crystal; space group; theory; magnetic moment per atom [μ_B/atom]
UV₂O₆; No. 162; r2SCAN+U; 0.4
MoCoSi; No. 62; r²SCAN; 0.3